Computed values

crystal, space group, functional, result
HfFeSi, Pnma, DFT (PBEsol), cell volume V (Z = 4) 169.6 Å³
Ta6Fe7 μ phase, -, DFT (r2SCAN), unit cell volume (hexagonal axes) 555.9 Å³; number of formula units Z 3
Sb2SeTe2, R3m, PBE+D3(BJ), volume of the conventional unit cell (hexagonal axes) 443.0 Å³; number of atoms in the cell 15
MnCoAlSi, F-43m, optB88-vdW, cell volume (Z = 4) 179.2 Å³; volume per atom 11.20 Å³
SnHfSi2O8, P2/m, BLYP, unit cell volume (Z = 1) 126.7 Å³
SnSi7, Pmm2, LAK, unit cell volume 176.9 Å³; number of formula units Z 1
KPrS2, R-3m, r2SCAN+rVV10, "volume of the unit cell (hexagonal axes, Z = 3) 335.2 Å³"
In8P6AsSb, Cm, AM05, cell volume V (32 atoms) 877.2 Å³; volume per atom 27.41 Å³
Cu2S3, P-3m1, DFT (r2SCAN), unit cell volume 163.5 Å³; number of formula units Z 2
CaZnAs, C2/m, r2SCAN+rVV10+SOC, cell volume 268.2 Å³; number of formula units Z 4
Sb3GaPAs3, Cm, DFT (PBEsol), cell volume V 412.3 Å³; number of atoms in the cell 16
SrTeF6, Fm-3m, DFT (r2SCAN), cell volume V 724.4 Å³; number of atoms in the cell 32; volume per atom 22.64 Å³
LiAg2TaSe4, P222, SevenNet-0 (machine-learned potential), unit cell volume 220.1 Å³; number of atoms in the cell 8; volume per atom 27.52 Å³
CuAuO2, C2/m, DFT (r2SCAN), unit-cell volume (Z = 2) 101.5 Å³
Tm2In3, Fdd2, DFT (r2SCAN), volume of the unit cell 1004 Å³; number of atoms in the cell 40
C3H6N8, P-1, r2SCAN+rVV10, unit cell volume (Z = 2) 279.6 Å³